{"compound": "Sr3Hg3Sb4", "space_group": "I-43d", "system": "temperature: 300", "method": "Boltzmann equation in r2SCAN", "r2SCAN BTE lattice thermal conductivity at 300 K, averaged over x, y and z [W/m·K]": 0.43, "κ_lat along the lowest-conductivity axis (T = 300 K, BTE, r²SCAN) [W/m·K]": 0.43, "max-to-min anisotropy ratio of the phonon thermal conductivity at 300 K from r²SCAN BTE calculations": 1.00, "average frequency-normalised phonon linewidth at 300 K (Boltzmann transport, r2SCAN) [%]": 4.25, "relative coherence contribution to the lattice thermal conductivity at 300 K (BTE, r2SCAN) [%]": 28.47}